DFT results

gamma′-Ni3Al (Pm-3m) / r²SCAN / net moment: 0.90 μB/formula unit